| Compound | Symmetry | Method | Remark | Result |
|---|---|---|---|---|
| Rb3Li2Sn9 | Immm | r²SCAN | - | volume of the unit cell (Z = 2) 852.9 Å³ |
| ScZrS3 | P-6c2 | HSE | - | conventional cell volume 218.1 Å³; number of formula units Z 2 |
| VNiSi | P-62m | SOGGA | not the ground state | unit cell volume 106.3 Å³; number of atoms in the cell 9; volume per atom 11.81 Å³ |
| Pd2TeSe3 | P21 | GGA-PBEsol | - | unit cell volume 245.0 Å³; number of formula units Z 2; volume per atom 20.42 Å³ |